DFT (r2SCAN) predicts that Li3MgBi2 (I-42d) has a volume of the conventional unit cell (Z = 4) of 580.1 Å³.
PBEsol+U gives BaAl₂HfO₆ (R32) a volume of the conventional unit cell (hexagonal axes) of 320.7 Å³ and a number of formula units Z of 3.